Simulation summary

Compound	Symmetry	System	Functional	Remark	Result	lab value
monoclinic BaCaGeS4	P2_1/m	-	r2SCAN+rVV10	-	modulus of hydrostatic compression 39.1 GPa	-
tetragonal Au4Cu	I4/mmm	-	hybrid DFT (HSE06)	doubtful: the k-mesh, or the interpolation on it, may be too coarse	density of states within about 0.4 eV of the Fermi energy 0.210 states/eV per atom	-
hexagonal Pt6VW	P-6m2	-	PET-OMat-S (machine-learned potential)	-	B0 258 GPa	-
monoclinic zirconium(IV) oxide	P2_1/c	titanium–vacancy defect pair (TiZr–VO)	hybrid DFT (HSE06)	-	pairing energy (> 0 is attractive) for Ti(Zr)⁺¹ + V(O)⁺² -> (Ti(Zr)-V(O))⁺³ 0.35 eV; pairing energy (> 0 is attractive) for Ti(Zr)⁰ + V(O)⁺² -> (Ti(Zr)-V(O))⁺² 0.51 eV; pairing energy (> 0 is attractive) for Ti(Zr)⁰ + V(O)⁺¹ -> (Ti(Zr)-V(O))⁺¹ 0.99 eV; pairing energy (> 0 is attractive) for Ti(Zr)⁻¹ + V(O)⁺¹ -> (Ti(Zr)-V(O))⁰ 0.53 eV; pairing energy (> 0 is attractive) for Ti(Zr)⁻¹ + V(O)⁰ -> (Ti(Zr)-V(O))⁻¹ 0.14 eV	-
monoclinic AlBiSe2	C2/c	-	hybrid DFT (HSE06)	-	theoretical bandgap energy 0.00 eV	-
K2OsO2Cl4	I4/mmm	-	DFT (r2SCAN)	-	E_hull 14 meV per atom; crystal binding energy relative to isolated atoms 3.78 eV atom⁻¹; density ρ 3.44 g cm⁻³; SOC-corrected formation energy -1.485 eV atom⁻¹	density 3.42 g/cm³
orthorhombic Au2LaSc3	Pmc2_1	-	DFT (r2SCAN)	-	interband part of Im ε(ω) at a photon energy of 0.5 eV 55; interband part of Im ε(ω) at a photon energy of 0.75 eV 37; interband part of Im ε(ω) at a photon energy of 1 eV 35; interband part of Im ε(ω) at a photon energy of 1.25 eV 30; interband part of Im ε(ω) at a photon energy of 1.5 eV 26; interband part of Im ε(ω) at a photon energy of 2 eV 15	-
trigonal Cl6PuRbSr	P-31c	-	r2SCAN+rVV10	-	mean atomic volume 34.5 Å^3/atom	-
Re2N	P63/mmc	(10-10) surface, ending in Re2N over Re2N	DFT (r2SCAN)	-	vertical relaxation of surface rhenium (negative towards the centre of the slab) -0.13 Å; vertical relaxation of surface nitrogen (negative towards the centre of the slab) -0.10 Å	-
tetragonal AuFe2Zr5	I4/mcm	-	DFT (r2SCAN)	-	N(EF) including spin-orbit coupling 0.81 per eV per atom	-
rhombohedral AsCuNi2O6	R3	-	r2SCAN+U	-	effective hole mass parallel to the ab plane 8.0 m0; effective mass of holes in the c direction 11 m0	-
tetragonal Ni4P2Ti	P4_2/mnm	-	DFT (r2SCAN)	-	fully quasi-harmonic mean linear thermal expansivity at T = 300 K computed with r2SCAN 11.8 ppm/°C; proportion of the positive part of the thermal expansion coefficient α at 300 K cancelled by phonons with Grüneisen parameter γ < 0, from the r2SCAN functional 0.00 %	-